Tc2MnCaO6 (Pmc21, orthorhombic)
functional: r²SCAN+U
cell volume V: 223.4 Å³
number of atoms in the cell: 20

VPd5Zn (P4/mmm)
functional: PET-OMat-S (machine-learned potential)
volume of the conventional unit cell (7 atoms): 109.5 Å³

Ni2Co3 (R-3m, rhombohedral)
functional: r²SCAN
conventional cell volume (hexagonal axes, Z = 3): 159.8 Å³

Pa (I4/mmm)
functional: r²SCAN
unit cell volume: 48.96 Å³
number of atoms in the cell: 2